Simulation summary

Lu<sub>3</sub>ScSb<sub>4</sub> (lutetium scandium antimonide) [No. 221], +1.5% uniaxial strain along [111] by rMS-RPBEl => uniaxial stress, positive in tension 1.406 GPa